| formula | symmetry | method | result |
|---|---|---|---|
| Ca3CuIrO6 | C2/c | r²SCAN | nearest neighbours (Cu–O) 1.96 Å; nearest neighbours (Ir–O) 1.99 Å; nearest neighbours (Ca–O) 2.34 Å |
| Mg<sub>8</sub>InBi<sub>6</sub> | R-3 | r2SCAN+rVV10 | nearest neighbours (Mg–Bi) 2.91 Å; nearest neighbours (In–Bi) 3.26 Å |
| C16H12N2O | P-1 | r2SCAN+rVV10 | nearest neighbours (H–O) 1.00 Å; nearest neighbours (C–H) 1.08 Å; nearest neighbours (C–C) 1.22 Å; nearest neighbours (C–N) 1.33 Å |
| FeCo<sub>7</sub>Ni<sub>2</sub> | P-1 | r²SCAN | nearest neighbours (Co–Co) 2.44 Å; nearest neighbours (Co–Ni) 2.44 Å; nearest neighbours (Fe–Ni) 2.48 Å |
| BaCo2(AsO4)2 | P-1 | r2SCAN+U | nearest neighbours (As–O) 1.67 Å; nearest neighbours (Co–O) 2.00 Å; nearest neighbours (Ba–O) 2.73 Å |
| Y<sub>4</sub>RuAu | C2/c | r²SCAN | nearest neighbours (Y–Ru) 2.73 Å; nearest neighbours (Y–Au) 3.00 Å |
| Li2CaUF8 | I-4 | r2SCAN+U | nearest neighbours (Li–F) 1.89 Å; nearest neighbours (U–F) 2.26 Å; nearest neighbours (Ca–F) 2.33 Å |
| BaCuAsS<sub>4</sub> | I-4 | r2SCAN+rVV10 | nearest neighbours (As–S) 2.21 Å; nearest neighbours (Cu–S) 2.25 Å; nearest neighbours (Ba–S) 3.13 Å |
| MnS5F | P1 | r2SCAN+rVV10 | nearest neighbours (S–S) 2.00 Å; nearest neighbours (Mn–F) 2.10 Å |
| Cs<sub>2</sub>CrPu<sub>2</sub>S<sub>6</sub> | C2/m | r2SCAN+rVV10 | nearest neighbours (Cr–S) 2.48 Å; nearest neighbours (Pu–S) 2.71 Å; nearest neighbours (Cs–S) 3.44 Å |
| TaTe<sub>2</sub>Br<sub>6</sub> | P-1 | r2SCAN+rVV10 | nearest neighbours (Ta–Br) 2.43 Å; nearest neighbours (Te–Te) 2.70 Å |
| Sr<sub>2</sub>CaBi<sub>2</sub> | Ibam | r2SCAN+rVV10 | nearest neighbours (Ca–Bi) 3.15 Å; nearest neighbours (Sr–Bi) 3.33 Å |
| Cs3NdPm2S6 | C2/m | r2SCAN+rVV10 | nearest neighbours (Pm–S) 2.85 Å; nearest neighbours (Nd–S) 2.86 Å; nearest neighbours (Cs–S) 3.48 Å |
| benitoite-type BaSnSi₃O₉ | - | r²SCAN | nearest neighbours (Si–O) 1.61 Å; nearest neighbours (Sn–O) 2.04 Å; nearest neighbours (Ba–O) 2.77 Å |
| Cs2LiGeCl5 | Cmc21 | r2SCAN+rVV10 | nearest neighbours (Li–Cl) 2.28 Å; nearest neighbours (Ge–Cl) 2.39 Å; nearest neighbours (Cs–Cl) 3.32 Å |
| Sr<sub>3</sub>CdF<sub>8</sub> | I4/mmm | r²SCAN | nearest neighbours (Cd–F) 2.39 Å; nearest neighbours (Sr–F) 2.49 Å |